formula  symmetry  functional  saturation magnetic polarisation Js [T]  degree of spin polarisation at the Fermi energy [%]
orthorhombic Sc6CoGa5  Cmmm  DFT (r2SCAN)  0.065  21